Q: What does r²SCAN give for KNb3O8 [#63]?
A: The S_vib(50 K) is 19 J/(mol K), the S_vib(100 K) is 68 J/(mol K), the S_vib(200 K) is 169 J/(mol K), the S_vib(298 K) is 253 J/(mol K), the S_vib(600 K) is 431 J/(mol K) and the S_vib(1000 K) is 576 J/(mol K).

Task: estimate the PBEsol+DMFT result for the (100) surface of CaCo2Si2 [I4/mmm] (9.6 Å film).
Answer: electronic heat capacity coefficient 11.585 mJ/(mol K²)

Task: estimate the r²SCAN result for Y2CuP2O [C2/m].
Answer: S_vib(50 K) 12.6 J/(mol K), S_vib(100 K) 46.8 J/(mol K), S_vib(200 K) 112.8 J/(mol K), S_vib(298 K) 163.2 J/(mol K), S_vib(600 K) 261.0 J/(mol K) and S_vib(1000 K) 336.0 J/(mol K)

Task: estimate the r²SCAN result for Ba6Ru2ON6 [#148].
Answer: S_vib(50 K) 74 J/(mol K), S_vib(100 K) 194 J/(mol K), S_vib(200 K) 378 J/(mol K), S_vib(298 K) 504 J/(mol K), S_vib(600 K) 748 J/(mol K) and S_vib(1000 K) 934 J/(mol K)

Q: What does r²SCAN give for BaBi2F8 [C2/m]?
A: The constant-volume heat capacity at 50 K is 73 J/(mol K), the constant-volume heat capacity at 100 K is 154 J/(mol K), the constant-volume heat capacity at 200 K is 228 J/(mol K), the constant-volume heat capacity at 298 K is 251 J/(mol K), the constant-volume heat capacity at 600 K is 268 J/(mol K) and the constant-volume heat capacity at 1000 K is 272 J/(mol K).

Q: What does PBEsol+DMFT give for Ni4AgSe8 [#216] (+1.6% [111] uniaxial strain)?
A: The electronic heat capacity coefficient is 24.73 mJ/(mol K²).

Q: What does r²SCAN give for Fe2IrAl3 [#123]?
A: The E_hull is 84 meV atom⁻¹, the cohesion energy is 5.01 eV per atom, the density of states at the Fermi level is 0.41 per eV per atom, the γ_bare is 5.82 mJ/(mol K²), the calculated density is 8.25 g cm⁻³ and the SOC-corrected formation energy is -0.460 eV per atom.

Task: estimate the r²SCAN+rVV10 result for a-Zn0.74Hf0.15Sn0.11Ox (remark: a learned potential made the glass).
Answer: vibrational entropy S_vib at room temperature 2.72 k_B per atom and ZPE 60.3 meV atom⁻¹

Q: What does r²SCAN+rVV10 give for K5OCl [C2/c]?
A: The E_hull is 71 meV atom⁻¹, the cohesion energy is 2.36 eV per atom, the density of states at the Fermi level is 0.30 per eV per atom, the γ_bare is 5.04 mJ/(mol K²) and the calculated density is 1.52 g cm⁻³.

Q: What does r²SCAN+rVV10 give for Y4IrTe2Se [#10]?
A: The E_hull is 30 meV atom⁻¹, the cohesion energy is 5.63 eV per atom, the density of states at the Fermi level is 0.52 per eV per atom, the γ_bare is 9.92 mJ/(mol K²), the calculated density is 6.82 g cm⁻³ and the SOC-corrected formation energy is -1.537 eV per atom.

Task: estimate the PBEsol+DMFT result for CrCoNi2S4 [P-42m].
Answer: electronic heat capacity coefficient 68.056 mJ/(mol K²)

Task: estimate the r²SCAN result for LiPd2Pb [Fm-3m].
Answer: E_hull 7 meV atom⁻¹, cohesion energy 3.58 eV per atom, density of states at the Fermi level 0.40 per eV per atom, γ_bare 3.76 mJ/(mol K²), calculated density 10.66 g cm⁻³ and SOC-corrected formation energy -0.413 eV per atom

Q: What does PBEsol+DMFT give for Cu3Ni3Li2 [#166] ((2,2) superlattice)?
A: The electronic heat capacity coefficient is 38.488 mJ/(mol K²).

Q: What does r²SCAN give for Fr3Au4 [#63]?
A: The E_hull is 11 meV atom⁻¹, the density of states at the Fermi level is 0.20 per eV per atom, the γ_bare is 3.22 mJ/(mol K²), the calculated density is 9.82 g cm⁻³ and the SOC-corrected formation energy is -0.277 eV per atom.

In the lab, Lu2C3 (I-43d) shows a density of 9.88 g/cm³ (Pu2C3 type, X-ray density; prepared at 70 kbar, 1300 C, X-ray diffraction).
Task: estimate the r²SCAN result for Pu2C3-type Lu2C3 [#220].
Answer: E_hull 112 meV atom⁻¹, cohesion energy 6.67 eV per atom, density of states at the Fermi level 0.23 per eV per atom, γ_bare 2.70 mJ/(mol K²) and calculated density 10.13 g cm⁻³

In experiments on Zr2TlC (P63/mmc), the density is 9.17 g/cm³ (M2AX (211 MAX phase), theoretical density from lattice parameters).
Q: What does r²SCAN give for Zr2TlC [#194]?
A: The E_hull is 0.0 meV atom⁻¹, the cohesion energy is 6.02 eV per atom, the density of states at the Fermi level is 0.28 per eV per atom, the γ_bare is 2.64 mJ/(mol K²), the calculated density is 8.93 g cm⁻³ and the SOC-corrected formation energy is -0.777 eV per atom.